Calculated properties

We ran r²SCAN+rVV10 on a-Zn-Si-In-Ga-O (cation ratio Zn:Si:In:Ga = 56:24:12:8) (remark: a learned potential made the glass) and found that its density is 4.80 g/cm³.
When Mg₂NiN₂ (Fmmm) is calculated with DFT (r2SCAN), the density is 3.963 g/cm³, the mean distance to the nearest neighbour is 1.925 Å, the lattice constant a is 4.408 Å, the lattice constant b is 4.409 Å, the lattice constant c is 11.67 Å and the mean distance from the Mg site to its 5 nearest neighbours is 2.202 Å.
We ran r²SCAN+rVV10 on LuAcS₃ (Pnma) and found that its density is 6.58 g/cm³, its energy above competing phases is -29 meV/atom and its cohesive energy is 6.03 eV/atom.
We ran DFT (r2SCAN) on MnTiN (P4/mmm) and found that its density is 5.95 g/cm³, its energy above competing phases is 58 meV/atom, its cohesive energy is 5.47 eV/atom and its states at Fermi level is 0.53 per eV per atom.